When the cubic MgS(100)/X1-La2SiO5(100) heterojunction is calculated with r²SCAN+rVV10 with HSE06 band edges, the barrier height for holes going from MgS to La2SiO5 is 1.68 eV and the barrier height for electrons going from La2SiO5 to MgS is -0.73 eV. We ran DFT-r2SCAN on Pd4FeNb (Pmmm, #47) and found that its heat of formation is -0.27 eV per atom.